compound & space group & theory & result \\
\hline
K6O2S & P-31m & GGA-PBEsol & cell volume (Z = 1) 270.6 Å³ \\
Hf2TiO6 & No. 21 & GGA-PBEsol & cell volume 408.3 Å³; number of atoms in the cell 18 \\
scheelite scandium vanadate & - & r²SCAN & cell volume (Z = 4) 249.9 Å³ \\
GeHfSn4N8 & No. 6 & PET-OMat-S+D3(BJ) (machine-learned potential) & cell volume 222.7 Å³; number of formula units Z 1 \\